DFT results

Q: What does DFT-r2SCAN give for Y2Zn2Te (space group P-6m2, no. 187)?
A: The plasma frequency is 2.85 eV, the rms Fermi velocity is 3.59 ×10⁵ m/s, the resistivity times mean free path is 23.9 ×10⁻¹⁶ Ω m², the lowest plasma frequency is 2.04 eV, the highest plasma frequency is 3.18 eV and the resistivity times mean free path along best axis is 19.8 ×10⁻¹⁶ Ω m².

Task: estimate the DFT-r2SCAN result for Fe2Sb3Se (space group Pm).
Answer: resistivity times mean free path along worst axis 61.8 ×10⁻¹⁶ Ω m² and spin polarisation of current -4 %

Q: What does r2SCAN+rVV10 give for a (11-20)-oriented surface of LaP3O9·3H2O (space group P-6, no. 174)?
A: The surface energy is 0.62 J/m².

Q: What does DFT-HSE06 give for LiCaZnAlO4 (space group I-4, no. 82)?
A: The formation energy is -2.51 eV per atom.

Task: estimate the r2SCAN shifted to the HSE06 gap result for K3NaAg2H6 (space group P-3m1, no. 164).
Answer: refractive index at 589 nm (across c) 1.86 and refractive index at 589 nm (along c) 1.81

Task: estimate the r2SCAN+rVV10 with independent particles and HSE06's gap, where absorption reaches 1 per μm result for yellow-phase cesium tin iodide (space group Pnma, no. 62) (after r2SCAN+rVV10 structural relaxation) (remark: by direct transitions alone, 0.11 eV above the indirect gap).
Answer: computed optical gap 2.79 eV

Task: estimate the DFT-r2SCAN result for LaZnPO (space group R-3m, no. 166).
Answer: energy above hull 0.0 meV/atom, cohesive energy 5.00 eV/atom and density 5.64 g/cm³

Task: estimate the DFT-HSE06 result for Al7RhO12 (space group P-1, no. 2).
Answer: density 4.18 g/cm³ and energy above competing phases 31 meV/atom

Task: estimate the DFT-HSE06 result for Ac4N2Te2Se (space group C2/m, no. 12).
Answer: computed band gap 1.58 eV

Task: estimate the r2SCAN shifted to the HSE06 gap result for Ca2P2S6 (space group P21/c, no. 14).
Answer: refractive index at long wavelengths 2.27, electronic permittivity 5.17, refractive index at 589 nm 2.36, birefringence at long wavelengths 0.064, birefringence at 589 nm 0.070 and Abbe number 20

Q: What does r2SCAN+rVV10 with HSE06 band edges give for a film of Mg2Sn (111) on Ba2ZnN2 (101), fit 2?
A: The valence offset (film less substrate) is 1.39 eV and the conduction offset (film less substrate) is 0.248 eV.

Task: estimate the DFT-r2SCAN result for Ba(IO3)2·H2O (space group C2/c, no. 15).
Answer: strongest infrared line 3581 cm-1, strongest infrared line's intensity 1627 km/mol, total infrared intensity 6715 km/mol and highest polar longitudinal frequency 3600 cm-1